Task: estimate the r²SCAN with HSE06 band edges result for Ag3Sn on 3C-SiC(001) (remark: this method failed its lab check).
Answer: electron barrier height 0.13 eV and hole barrier height 2.09 eV

Q: What does r²SCAN+rVV10 with HSE06 band edges give for In (101)/CaF2 (110)?
A: The electron barrier height is 3.72 eV.

Q: What does r²SCAN+rVV10 with HSE06 band edges give for P4/mmm NbIr(110) on P4/nmm SmSF(001) (remark: this method failed a lab check: a barrier's change between two metals on one substrate; 4f levels left out)?
A: The electron barrier height is 0.0845 eV and the hole barrier height is 1.95 eV.

Task: estimate the r²SCAN+rVV10 with HSE06 band edges result for Sn (100)/Sn-terminated CaSnO3 (010).
Answer: electron barrier height 1.13 eV

Q: What does r²SCAN+rVV10 with HSE06 band edges give for CuZn(110) on ZnGa2O4(001) (spinel structure)?
A: The electron barrier height is 1.12 eV.

Task: estimate the r²SCAN+rVV10 with HSE06 band edges result for Cu (001)/SrMoO4 (112).
Answer: electron barrier height 0.86 eV

Q: What does r²SCAN+rVV10 with HSE06 band edges give for a Pnnm Pd2B (010)/Pnma GeSe (100) Schottky contact (remark: this method failed a lab check: a barrier's change between two metals on one substrate)?
A: The electron barrier height is 0.49 eV and the hole barrier height is 0.84 eV.

Q: What does r²SCAN+rVV10 with HSE06 band edges give for a P6/mmm YSi2 (10-10)/I-42m Ag2ZnSnS4 (110) Schottky contact (remark: this method failed a lab check: a barrier's change between two metals on one substrate)?
A: The electron barrier height is 0.37 eV and the hole barrier height is 0.95 eV.

Q: What does r²SCAN+rVV10 with HSE06 band edges give for Sb (0001)/LiNbO3 (11−20)?
A: The electron barrier height is 1.25 eV.

Task: estimate the r²SCAN+rVV10 with HSE06 band edges result for a P6/mmm LaZn5 (10-10)/Pna2_1 ZnGeN2 (120) Schottky contact (remark: this method failed a lab check: a barrier's change between two metals on one substrate).
Answer: electron barrier height 1.03 eV and hole barrier height 2.23 eV

Task: estimate the r²SCAN+rVV10 with HSE06 band edges result for a Pa-3 PdAs2 (100)/P-4m2 Si3Ge (210) [diamond structure (310)] Schottky contact (remark: this method failed a lab check: a barrier's change between two metals on one substrate).
Answer: electron barrier height 0.54 eV and hole barrier height 0.28 eV

Q: What does r²SCAN+rVV10 with HSE06 band edges give for a Fd-3m TiW (100) [bcc (100)]/I4/mmm OsAl2 (001) Schottky contact (remark: this method failed a lab check: a barrier's change between two metals on one substrate)?
A: The electron barrier height is 0.65 eV and the hole barrier height is 0.39 eV.

Q: What does r²SCAN+rVV10 with HSE06 band edges give for a Fm-3m TiN (100)/I-42d MgGeAs2 (001) Schottky contact (remark: this method failed a lab check: a barrier's change between two metals on one substrate)?
A: The electron barrier height is 1.27 eV and the hole barrier height is 0.24 eV.

Task: estimate the r²SCAN with HSE06 band edges result for a Ni2Si contact on Si (001), with interfacial Be (remark: this method failed its lab check).
Answer: electron barrier height 0.58 eV and hole barrier height 0.54 eV

Q: What does r²SCAN+rVV10 with HSE06 band edges give for a Pnma CoB (110)/P-1 Ca2V2O7 (001) Schottky contact (remark: this method failed a lab check: a barrier's change between two metals on one substrate)?
A: The electron barrier height is 0.74 eV and the hole barrier height is 3.77 eV.

Task: estimate the r²SCAN+rVV10 with HSE06 band edges result for a Fm-3m Co2FeAl (110)/Pnma LaGaO3 (001) Schottky contact, fit 2 (remark: this method failed a lab check: a barrier's change between two metals on one substrate).
Answer: electron barrier height 1.72 eV and hole barrier height 3.79 eV